With r²SCAN+U, we obtain for triclinic GeV2O6 (space group P-1, no. 2) a shear modulus G of 69 GPa and an elastic modulus (E) of 181 GPa. With r²SCAN+rVV10, we obtain for C9H8INO2S (space group P-1) an energy above the hull (EAH) of 296 meV per atom, a cohesive energy per atom of 4.82 eV per atom, a crystallographic density D_x of 2.06 g/cm3 and a formation energy per atom including spin-orbit coupling of -0.130 eV per atom.